r²SCAN predicts that Ca3Al2As4 in C2/c, No. 15 has a cell volume V (Z = 4) of 870.8 Å³ and a volume per atom of 24.19 Å³. r²SCAN gives K2Hg3C22 in Cmmm, No. 65 a cell volume V of 746.8 Å³, a number of formula units Z of 2 and a volume per atom of 13.83 Å³. PBEsol gives Cr6CoRh in P-4m2, No. 115 a cell volume V of 184.0 Å³, a number of formula units Z of 2 and a volume per atom of 11.50 Å³. PBEsol predicts that ZnGeSe in P3m1 has a cell volume V (3 atoms) of 56.96 Å³. LDA gives MnPtAgAl in F-43m, No. 216 a cell volume V of 229.3 Å³, a number of formula units Z of 4 and a volume per atom of 14.33 Å³. PBEsol gives MgCdZnTe3 in Cm a cell volume V of 380.5 Å³ and a number of formula units Z of 2. GAM predicts that calcium pyrotantalate (Ca2Ta2O7) in Fd-3m, No. 227 has a cell volume V (88 atoms) of 1168 Å³. EAM (force field) predicts that TaCoAg in Cmcm, No. 63 (remark: doubtful: it relaxed to a cell whose proportions differ from the given one's by over 8%) has a cell volume V (Z = 4) of 185.3 Å³ and a volume per atom of 15.44 Å³.